DFT results

cubic Sn3RuLa (No. 223) | r²SCAN | calculated electronic band gap Eg with SOC included: 0.00 eV; vs experimental value: band gap 0 eV (Pr3Rh4Sn13 type, a metal, no gap)
monoclinic WZrSe4 (No. 8) | HSE06+D3(BJ) | calculated band gap: 0.0 eV